Simulation summary

We ran DFT (r2SCAN) on Sc3PdPtIn3 [P-6] and found that its Sc-3d N(E$_{F}$) per eV per Sc atom is 0.76, its Pd-4d N(E$_{F}$) per eV per Pd atom is 0.095, its Pt-5d N(E$_{F}$) per eV per Pt atom is 0.13, its In-5s N(E$_{F}$) per eV per In atom is 0.038 and its In-5p N(E$_{F}$) per eV per In atom is 0.40.
We ran DFT (r2SCAN) on rock-salt YN and found that its static relative permittivity is 79.0.
We ran r2SCAN+rVV10 on La$_{3}$SbP$_{2}$ [Immm, no. 71] and found that its occupied Sb 5p band center relative to the Fermi level is -1.51 eV, its P 3p electron count per atom (filled states) is 4.0 and its occupied P 3p band center relative to the Fermi level is -1.71 eV.
When Mo$_{2}$V$_{4}$O$_{13}$ [P1, no. 1] is calculated with r2SCAN+U, the calculated density is 4.25 g/cc.
When Ca2Zr7O16 [R-3] is calculated with r2SCAN, of the electrons alone, at long wavelengths, the birefringence is 0.029 and the index of refraction is 2.116.
When FeSbO$_{4}$ [Cmmm, no. 65] (T/K = 300) is calculated with r2SCAN+U, the upper cut-off frequency enclosing 50% of the integrated spectral thermal conductivity κ(ω) for 100 nm grains is 143 cm-1 and the upper cut-off frequency enclosing 90% of the integrated spectral thermal conductivity κ(ω) for 100 nm grains is 317 cm-1.
When AuRa$_{2}$P [Fm$\bar{3}$m, no. 225] is calculated with r2SCAN+rVV10, the K$_{0}$ is 40 GPa.
When WPb$_{2}$O$_{5}$ [C2/m, no. 12] is calculated with DFT (r2SCAN), the formation energy per atom is -1.87 eV per atom.
When Ag$_{7}$Ge [Fm$\bar{3}$m, no. 225] is calculated with DFT (r2SCAN), the mean Bader effective charge Q$_{B}$ of Ag is 0.00 e and the mean Bader effective charge Q$_{B}$ of Ge is 0.01 e.
When a vanadium interstitial in brannerite-type V$_{2}$ZnO$_{6}$ [C2/m, no. 12] is calculated with hybrid DFT (HSE06) (remark: further charges may be stable), the charge-state transition level (5+/4+) referenced to the VBM is 1.45 eV, the charge-state transition level (5+/4+) under the CBM is 2.54 eV, the charge-state transition level (4+/2+) referenced to the VBM is 1.77 eV, the charge-state transition level (4+/2+) under the CBM is 2.22 eV, the charge-state transition level (2+/+) referenced to the VBM is 3.31 eV and the charge-state transition level (2+/+) under the CBM is 0.67 eV.
We ran DFT (r2SCAN) on PdCaBa$_{3}$O$_{6}$ [R$\bar{3}$c, no. 167] (T/K = 300) and found that its median mean free path Λ of thermal energy carriers is 41 nm, its median v$_{g}$ (heat carriers) is 2.7 km s⁻¹ and its median phonon scattering time for heat-carrying modes is 12 ps.
When Li$_{4}$ZnN$_{6}$H$_{12}$ [C222$_{1}$, no. 20] is calculated with DFT (r2SCAN), the single-axis rms displacement u$_{rms}$ (Li, 298 K) is 0.137 Å, the single-axis rms displacement u$_{rms}$ (Zn, 298 K) is 0.126 Å, the single-axis rms displacement u$_{rms}$ (N, 298 K) is 0.129 Å and the single-axis rms displacement u$_{rms}$ (H, 298 K) is 0.212 Å.
When SnTa3S6 [P63/mcm] is calculated with r2SCAN+SOC (remark: The undoped crystal's own electrons and holes change the coefficient by 10 μV/K or more up to 10²¹ per cm³ at 300 K, up to 10²¹ at 600 K and up to 10²¹ at 900 K, and the second set's often at heavier doping and lower temperature too. Those values hang on the overlap, and on giving electrons and holes the same relaxation time. r2SCAN can close a real gap. HSE06 gives these bands no gap), the S (undoped, 300 K) is 12 μV/K, the S (undoped, 600 K) is 22 μV/K and the S (undoped, 900 K) is 32 μV/K.
We ran HSE06+SOC on SrZn2P2 [P-3m1] and found that its S (undoped, 900 K) is -149 μV/K.
We ran r2SCAN+DMFT at 600 K, paramagnetic on MgCrN2 [R-3m] (double counting: following, bands: r2scan, kelvin: 600) and found that its DMFT bandgap E$_{g}$ in the PM phase is 0.0 eV.
When Cu$_{2}$Ir$_{4}$TiZr [P4/mmm, no. 123] (P = 4 GPa) is calculated with DFT (r2SCAN), the ΔV/V is -1.553 %.
We ran r2SCAN+rVV10 on RbFrAs$_{3}$ [Fmmm, no. 69] and found that its formation energy per atom is -0.54 eV per atom.
We ran r2SCAN+rVV10 shifted to the HSE06 gap on Bi$_{3}$O$_{2}$Se$_{3}$ [I4/mmm, no. 139] and found that its ordinary index n$_{o}$ at 589 nm (E ⊥ c) is 4.49 and its RI at 589 nm (along c) is 3.72.
We ran r2SCAN+rVV10 shifted to the HSE06 gap on Ga$_{4}$GeSe$_{7}$ [Pc, no. 7] and found that its computed absorption threshold measured from the band-gap energy is 0.12 eV, its direct absorption edge (α = 10 μm⁻¹) is 3.22 eV, its direct contribution to the absorption coefficient at 589 nm is 0.00 per μm and its ideal solar cell efficiency for a 0.5 μm thick absorber with direct absorption only is 8.7 %.
When a (101) slab of Be$_{4}$As$_{2}$S [P4$_{2}$/nmc, no. 137] is calculated with r2SCAN+rVV10, the surface energy per unit area is 0.83 J m⁻².
When PdY$_{2}$Se [Cmcm, no. 63] is calculated with DFT (r2SCAN), the resistivity–mean free path product along the worst axis is 49.4 ×10⁻¹⁶ Ω m².
When SnMgN$_{2}$ [I$\bar{4}$2d, no. 122] is calculated with DFT (r2SCAN), the net spin moment is 0.00 μB/atom.
We ran r2SCAN+rVV10 on C4H6O6 [P21] and found that its conduction-band effective mass is 16.00 m_e.
We ran DFT (r2SCAN) on Sn$_{4}$Rh$_{6}$B [P6$_{3}$/mmc, no. 194] and found that its optical absorption per unit volume of a small spherical particle in water between 400 and 700 nm is 16 μm²/μm³ and its optical absorption per unit volume of a small spherical particle in water between 700 and 1350 nm is 3.1 μm²/μm³.
We ran DFT (r2SCAN) on a (10$\bar{1}$) slab of RhNb [P2/m, no. 10] (Nb-terminated, with Rh beneath and, on the other side, Rh-terminated, with Nb beneath) and found that its surface energy γ̄ (mean of top and bottom surfaces) is 2.49 J m⁻² and its mean tensile surface stress averaged over in-plane directions is 1.8 N/m.
When NiRh4Ga3 [R-3m] is calculated with DFT (r2SCAN), the CIELAB lightness L* is 78, the CIE a* is 0.00, the yellowness (b*) is 0.00 and the metric chroma C*$_{ab}$ is 0.00.
We ran DFT (r2SCAN) on UPd2S4 [#88] and found that its average volume of palladium atoms by Bader partitioning is 17.2 Å3, its average volume of uranium atoms by Bader partitioning is 19.1 Å3 and its average volume of sulfur atoms by Bader partitioning is 20.9 Å3.
When AmLa$_{4}$N$_{5}$ [I4, no. 79] is calculated with DFT (r2SCAN), the electric field gradient V$_{zz}$ at La is -5.06 ×10²¹ V/m², the La quadrupolar asymmetry parameter η$_{Q}$ is 0.80, the absolute value of the nuclear quadrupole coupling constant of lanthanum is 25.2 MHz and the highest NQR transition frequency for La is 5.03 MHz.
When Sn$_{2}$Te$_{3}$ [R$\bar{3}$m, no. 166] (-1.5% (0001) biaxial strain) is calculated with rVV10, the unit-cell parameter a is 4.289 Å, the unit cell dimension c is 62.91 Å, the calculated density is 6.166 g/cc, the average nearest-neighbor distance ⟨d$_{NN}$⟩ is 3.027 Å, the shortest Sn–X distance (X in the first shell) is 2.978 Å and the d$_{max}$ from Sn to its first coordination shell is 3.431 Å.
We ran r2SCAN+rVV10 on LaIn2Sb [P4/mmm] and found that its energy width ΔE of the hyperbolic window is 0.00 eV and its mean imaginary dielectric constant ε₂ due to interband transitions at wavelengths of 800 to 2500 nm is 44.
When GaIn$_{3}$PtPd [Pma2, no. 28] (superlattice with 2/2 periodicity) is calculated with PET-MAD-S 1.6 (machine-learned potential), the average volume per atom is 20.9 Å³ per atom.
We ran LAK on AgTi$_{3}$ [Pm$\bar{3}$n, no. 223] and found that its DOS within ~0.4 eV of E$_{F}$ is 1.215 states/eV per atom.